Calculated properties

r²SCAN run on NiSmSb2 (P4/nmm, tetragonal) finished: unit-cell volume = 183.7 Å³, number of formula units Z = 2
r²SCAN run on BiYF6 (Pmn21, orthorhombic) finished: unit-cell volume = 211.4 Å³, number of formula units Z = 2
GGA-PBE run on ε-zirconium dihydride finished: unit-cell volume (6 atoms) = 55.20 Å³
HSE run on Hf3SnO8 (I-42m) finished: unit-cell volume = 264.8 Å³, number of formula units Z = 2